Computed values

| crystal | space group | method | 400–700 nm absorption cross section per volume of a sphere in water in the small-particle limit [μm²/μm³] | 700–1350 nm absorption cross section per volume of a sphere in water in the small-particle limit [μm²/μm³] |
|---|---|---|---|---|
| ordered BaAu3In0.5Al0.5 | C2/m | r2SCAN | 28 | 5.3 |